First-principles data

Compound	Symmetry	System	Functional	Energy gap E_g of the band structure used, at the HSE06+SOC level [eV]
Al₂PSb	I4̄2d	-	r2SCAN's bands fitted to HSE06's (with spin-orbit coupling)	1.64
S₂Sn	Fd3̄m	-	r2SCAN's bands fitted to HSE06's (with spin-orbit coupling)	2.07
SSe₈	C2	temperature: 600, bands: hse06, carriers: holes, doping: 19	r2SCAN's bands fitted to HSE06's (with spin-orbit coupling)	1.80
PoSe₂	P3̄m1	temperature: 600, bands: hse06, carriers: holes, doping: 19	r2SCAN's bands fitted to HSE06's (with spin-orbit coupling)	0.16
GeS₂Sn	Cmcm	-	r2SCAN's bands fitted to HSE06's (with spin-orbit coupling)	1.08
SnTe₄Zr	Cmc2₁	-	r2SCAN's bands fitted to HSE06's (with spin-orbit coupling)	0.50
AuCu₂Se₄V	P4̄2c	-	r2SCAN's bands fitted to HSE06's (with spin-orbit coupling)	1.44
B₂O₃	Cmcm	-	r2SCAN's bands fitted to HSE06's (with spin-orbit coupling)	7.33
MoNaO₂	P1̄	temperature: 900, bands: hse06, carriers: electrons, doping: 19	r2SCAN's bands fitted to HSE06's (with spin-orbit coupling)	1.88